Simulation summary

amorphous Si₀.₄₈₇N₀.₅₁₃:H (24 at.% H, 2.802 g/cc) by DFT (r2SCAN) (remark: a learned potential made the glass) -> static dielectric constant 8.007
amorphous Ge-S-Te-Se (30 at.% S, 24 at.% Te and 5 at.% Se, balance Ge) by DFT (r2SCAN) (remark: a learned potential made the glass) -> static dielectric constant 16.595
amorphous Se-S-Si (42 at.% S and 12 at.% Si, balance Se) by DFT (r2SCAN) (remark: a learned potential made the glass) -> static dielectric constant 5.76
amorphous SiBZrON (28.3 at.% Si, 10.1 at.% B, 2 at.% Zr, 26.8 at.% O and 32.7 at.% N) by DFT (r2SCAN) (remark: a learned potential made the glass) -> static dielectric constant 6.557
amorphous Sn68Al19Zn7Ga6 oxide by DFT (r2SCAN) (remark: a learned potential made the glass) -> static dielectric constant 13.631
amorphous SiBON (23.3 at.% Si, 14.9 at.% B, 47.6 at.% O and 14.2 at.% N) by DFT (r2SCAN) (remark: a learned potential made the glass) -> static dielectric constant 4.28
amorphous Al61Hf20Zr10Sr9 oxide by DFT (r2SCAN) (remark: a learned potential made the glass) -> static dielectric constant 12.289
amorphous Ge24As7Se40Te29 by DFT (r2SCAN) (remark: a learned potential made the glass) -> static dielectric constant 13.877